Calculations on Ti3Mn2Ag (space group P4/mmm) with r2SCAN meta-GGA yield a rigidity modulus of 58.4 GPa, an E of 155 GPa, a Poisson's ratio σ of 0.33, a mass density of 6.92 g/cm^3, a bulk modulus of 148 GPa and a Ranganathan–Ostoja-Starzewski anisotropy index of 0.71. Experiment gives ZrO2 (monoclinic, P21/c) a shear modulus of 96.3 GPa (polycrystal, 298 K). Experiment gives ZrO2 (phase not stated) a Young's modulus of 200 GPa (structural ceramic). Calculations on Fe2P-type ZrO₂ with r2SCAN meta-GGA yield a rigidity modulus of 109 GPa and an E of 288 GPa. Calculations on tetragonal La₂Pd₂Sn (space group P4/mbm) with r2SCAN meta-GGA yield a rigidity modulus of 29.3 GPa, an E of 78.2 GPa, a Poisson's ratio σ of 0.34, a mass density of 8.17 g/cm^3, a bulk modulus of 79.4 GPa and a Ranganathan–Ostoja-Starzewski anisotropy index of 0.18. Calculations on monoclinic Zr₂SnO₆ (space group C2/m) with r2SCAN+U yield a rigidity modulus of 101 GPa and an E of 262 GPa. With r2SCAN meta-GGA, we obtain for TiNbMnRu (space group P4mm) a rigidity modulus of 107 GPa, an E of 278 GPa, a Poisson's ratio σ of 0.30, a mass density of 8.58 g/cm^3, a bulk modulus of 227 GPa and a Ranganathan–Ostoja-Starzewski anisotropy index of 0.60. With r2SCAN meta-GGA, we obtain for orthorhombic CoPt₂ (space group Pnma) a rigidity modulus of 98.8 GPa, an E of 261 GPa, a Poisson's ratio σ of 0.32, a mass density of 17.7 g/cm^3, a bulk modulus of 242 GPa and a Ranganathan–Ostoja-Starzewski anisotropy index of 0.59. With r2SCAN+rVV10, we obtain for orthorhombic YAsTe (space group Pnma) a rigidity modulus of 41.5 GPa, an E of 103 GPa, a Poisson's ratio σ of 0.24, a mass density of 6.39 g/cm^3, a bulk modulus of 63.9 GPa and a Ranganathan–Ostoja-Starzewski anisotropy index of 0.43. With r2SCAN meta-GGA, we obtain for monoclinic Sr₂HfSnO₆ (space group P2₁/c) a rigidity modulus of 91.7 GPa, an E of 232 GPa, a Poisson's ratio σ of 0.27, a mass density of 7.02 g/cm^3, a bulk modulus of 166 GPa and a Ranganathan–Ostoja-Starzewski anisotropy index of 0.02. With r2SCAN meta-GGA, we obtain for tetragonal Sc₅NiIn₄ (space group P4/mmm) a rigidity modulus of 41.7 GPa, an E of 106 GPa, a Poisson's ratio σ of 0.27, a mass density of 5.88 g/cm^3, a bulk modulus of 78.1 GPa and a Ranganathan–Ostoja-Starzewski anisotropy index of 0.65. With r2SCAN+rVV10, we obtain for trigonal WMoSe₃S (space group P3m1) a rigidity modulus of 37.9 GPa, an E of 91.8 GPa, a Poisson's ratio σ of 0.21, a mass density of 7.60 g/cm^3, a bulk modulus of 39.6 GPa and a Ranganathan–Ostoja-Starzewski anisotropy index of 4.6. Calculations on BaCa2Mg (space group P4mm) with r2SCAN meta-GGA yield a rigidity modulus of 8.1 GPa, an E of 20.8 GPa, a Poisson's ratio σ of 0.29, a mass density of 2.36 g/cm^3, a bulk modulus of 16.0 GPa and a Ranganathan–Ostoja-Starzewski anisotropy index of 5.6. With r2SCAN meta-GGA, we obtain for monoclinic RuIr₅B₄ (space group C2/m) a rigidity modulus of 116 GPa, an E of 310 GPa, a Poisson's ratio σ of 0.34, a mass density of 15.8 g/cm^3, a bulk modulus of 313 GPa and a Ranganathan–Ostoja-Starzewski anisotropy index of 3.6. With r2SCAN meta-GGA, we obtain for monoclinic Na₃FeSe₃ (space group P2₁/c) a rigidity modulus of 11.6 GPa, an E of 30.2 GPa, a Poisson's ratio σ of 0.30, a mass density of 3.48 g/cm^3, a bulk modulus of 24.5 GPa and a Ranganathan–Ostoja-Starzewski anisotropy index of 0.45. With r2SCAN meta-GGA, we obtain for rhombohedral Ba₄PdO₆ (space group R3̄c) a rigidity modulus of 39.6 GPa, an E of 103 GPa, a Poisson's ratio σ of 0.30, a mass density of 6.51 g/cm^3, a bulk modulus of 84.1 GPa and a Ranganathan–Ostoja-Starzewski anisotropy index of 0.15. Calculations on tetragonal MnPd₉Sb₂ (space group P4/mmm) with r2SCAN meta-GGA yield a rigidity modulus of 58.5 GPa, an E of 157 GPa, a Poisson's ratio σ of 0.34, a mass density of 11 g/cm^3, a bulk modulus of 162 GPa and a Ranganathan–Ostoja-Starzewski anisotropy index of 0.24. With r2SCAN+U, we obtain for monoclinic KMn₃O₆ (space group Cm) a rigidity modulus of 32 GPa and an E of 82 GPa. With r2SCAN meta-GGA, we obtain for cubic MnSc₂Se₄ (space group Fd3̄m) a rigidity modulus of 24 GPa and an E of 63 GPa. Calculations on tetragonal Mn₃RuSi (space group P4/nmm) with r2SCAN meta-GGA yield a rigidity modulus of 78 GPa and an E of 190 GPa. With r2SCAN+rVV10, we obtain for monoclinic Na₂NpSe₃ (space group C2/m) a rigidity modulus of 22 GPa and an E of 55 GPa. Calculations on Cu3Ga (space group Pm-3m) with r2SCAN meta-GGA yield a rigidity modulus of 44 GPa and an E of 121 GPa. With r2SCAN meta-GGA, we obtain for cubic ErAu₂In (space group Fm3̄m) a rigidity modulus of 24.4 GPa, an E of 68.0 GPa, a Poisson's ratio σ of 0.39, a mass density of 13.7 g/cm^3, a bulk modulus of 107 GPa and a Ranganathan–Ostoja-Starzewski anisotropy index of 1.9. Calculations on triclinic Mn₁₃Si₂ (space group P1̄) with r2SCAN meta-GGA yield a rigidity modulus of 62 GPa. Calculations on Bi5O7(NO3) (space group P21/c) with r2SCAN meta-GGA yield a rigidity modulus of 20.9 GPa, an E of 52.3 GPa, a Poisson's ratio σ of 0.25, a mass density of 7.60 g/cm^3, a bulk modulus of 34.8 GPa and a Ranganathan–Ostoja-Starzewski anisotropy index of 0.31. With r2SCAN+U+rVV10, we obtain for monoclinic Mn₄SiO₄(TeO₃)Br₂ (space group P2₁/m) a rigidity modulus of 20.8 GPa, an E of 56.4 GPa, a Poisson's ratio σ of 0.36, a mass density of 4.71 g/cm^3, a bulk modulus of 58.9 GPa and a Ranganathan–Ostoja-Starzewski anisotropy index of 2.6. With r2SCAN meta-GGA, we obtain for hexagonal Ba₅In₅Si (space group P6̄m2) a rigidity modulus of 13.5 GPa, an E of 35.2 GPa, a Poisson's ratio σ of 0.31, a mass density of 5.50 g/cm^3, a bulk modulus of 29.9 GPa and a Ranganathan–Ostoja-Starzewski anisotropy index of 0.27. Calculations on La2SbTe (space group P4/mmm) with r2SCAN+rVV10 yield a rigidity modulus of 32.2 GPa, an E of 82.0 GPa, a Poisson's ratio σ of 0.27, a mass density of 6.40 g/cm^3, a bulk modulus of 59.8 GPa and a Ranganathan–Ostoja-Starzewski anisotropy index of 2.4. With r2SCAN+rVV10, we obtain for W2Si3As3TeS3 (space group P-6) a rigidity modulus of 23 GPa and an E of 58 GPa. Calculations on monoclinic C₈H₂₀Br₂N₂ (space group P2₁/c) with r2SCAN+rVV10 yield a rigidity modulus of 8.7 GPa, an E of 22.4 GPa, a Poisson's ratio σ of 0.29, a mass density of 1.87 g/cm^3, a bulk modulus of 17.5 GPa and a Ranganathan–Ostoja-Starzewski anisotropy index of 0.67. With r2SCAN+U, we obtain for monoclinic NiSb₂F₈ (space group C2/c) a rigidity modulus of 8.7 GPa, an E of 22.0 GPa, a Poisson's ratio σ of 0.27, a mass density of 3.98 g/cm^3, a bulk modulus of 14.3 GPa and a Ranganathan–Ostoja-Starzewski anisotropy index of 4.2. With r2SCAN meta-GGA, we obtain for hexagonal YPt₂In (space group P6₃/mmc) a rigidity modulus of 40.0 GPa, an E of 109 GPa, a Poisson's ratio σ of 0.36, a mass density of 12.2 g/cm^3, a bulk modulus of 134 GPa and a Ranganathan–Ostoja-Starzewski anisotropy index of 0.26. With r2SCAN meta-GGA, we obtain for NdVO4 (space group I41/amd) a rigidity modulus of 43 GPa and an E of 115 GPa. Calculations on triclinic In₁₁Sb₃O₂₄ (space group P1) with r2SCAN meta-GGA yield a rigidity modulus of 68.4 GPa, an E of 181 GPa, a Poisson's ratio σ of 0.33, a mass density of 7.17 g/cm^3, a bulk modulus of 174 GPa and a Ranganathan–Ostoja-Starzewski anisotropy index of 0.51.